First-principles data

1. Fe2Co (I4/mmm, tetragonal): r2SCAN meta-GGA V_zz at the Fe nucleus 0.31 ×10²¹ V/m², η_Q(Fe) 0.00, V_zz at the Co nucleus 0.03 ×10²¹ V/m²
2. PtInBi (F-43m, cubic): r2SCAN meta-GGA Re ε_r at 633 nm wavelength -2.1, imaginary dielectric function ε_2(633 nm) 22
3. Ta11O2 (P1, triclinic): r2SCAN meta-GGA ω_p 2.26 eV, v_F,rms 2.29 ×10⁵ m/s, ρλ 24.2 ×10⁻¹⁶ Ω m², ħω_p,min 1.61 eV, Drude plasma energy (maximum over directions) 2.63 eV, ρλ along the most favorable axis 19.2 ×10⁻¹⁶ Ω m²
4. TaPdAl (I4mm, tetragonal): r2SCAN meta-GGA electronic DOS at the Fermi energy 0.35 per eV per atom